DFT results

## Ca3LaO4 (I4132)
r²SCAN results
unit-cell volume: 940.8 Å³
number of formula units Z: 8

## Pd7In (I4/mmm)
MACE-MPA-0 (machine-learned potential) results
unit-cell volume (16 atoms): 256.2 Å³

## tetragonal CsBaIr₄As₄ (P4/mmm)
r²SCAN results
conventional cell volume (Z = 1): 228.3 Å³

## tetragonal LaRu₂As₂ (I4/mmm)
PBEsol results
volume of the conventional unit cell (Z = 2): 182.8 Å³

## rhombohedral Zr₃NbC₄ (R3̄m)
r²SCAN results
unit cell volume (hexagonal axes): 301.8 Å³
number of formula units Z: 3

## MoWAl2N4 (P3m1)
SevenNet-0 (machine-learned potential) results
conventional cell volume: 185.9 Å³
number of formula units Z: 2

## C54 titanium disilicide
LDA results
unit cell volume (Z = 8): 324.9 Å³
volume per atom: 13.54 Å³

## orthorhombic KNaPdSe₂ (Cmc2₁)
PET-OMAD-S (machine-learned potential) results
volume of the unit cell: 492.3 Å³
number of atoms in the cell: 20
volume per atom: 24.62 Å³

## orthorhombic In₃AlSb₂As₂ (Pmm2)
r²SCAN+SOC results
volume of the conventional unit cell: 241.4 Å³
number of atoms in the cell: 8
volume per atom: 30.17 Å³

## tetragonal lanthanum dicarbide
revPBE results
volume of the unit cell: 104.6 Å³
number of formula units Z: 2

## orthorhombic Mg₅NbRh₄ (Cmmm)
r²SCAN results
unit cell volume: 325.0 Å³
number of formula units Z: 2
volume per atom: 16.25 Å³

## orthorhombic Y₂Mn₂Te₅ (Immm)
r²SCAN+rVV10 results
cell volume V: 1751 Å³
number of formula units Z: 6

## Sr2In2O2S3 (C2/m)
PBEsol results
unit cell volume: 373.0 Å³
number of atoms in the cell: 18

## cubic cesium auride (Pm3̄m)
WC results
unit cell volume: 71.34 Å³
number of atoms in the cell: 2

## CaAuBi (F-43m)
r²SCAN results
unit cell volume: 329.0 Å³
number of formula units Z: 4

## monoclinic BiCuHgS₃ (Pc)
r²SCAN+rVV10 results
unit cell volume: 274.8 Å³
number of atoms in the cell: 12

## Zr4CrN5 (R-3m)
r²SCAN results
unit cell volume (hexagonal axes, 30 atoms): 342.8 Å³

## monoclinic KAsP₂O₇ (P2₁/c)
r²SCAN results
volume of the unit cell (Z = 4): 649.0 Å³

## Cu2Pd3Te4 (P4mm)
r²SCAN+rVV10 results
unit cell volume: 194.2 Å³
number of atoms in the cell: 9

## trigonal zinc telluride (P3m1)
PBEsol results
unit cell volume (20 atoms): 558.2 Å³
volume per atom: 27.91 Å³

## zinc-blende boron arsenide
PBE+D3 results
unit cell volume (8 atoms): 108.2 Å³

## CuPt-ordered InAs₀.₅Sb₀.₅ (R3m)
r²SCAN results
unit cell volume (hexagonal axes): 382.0 Å³
number of atoms in the cell: 12

## In5GaAs2Sb4 (Pm)
PBEsol results
cell volume: 301.8 Å³
number of formula units Z: 1

## tetragonal Ti₄ZrCu (P4/mmm)
vdW-DF2 results
conventional cell volume (6 atoms): 109.2 Å³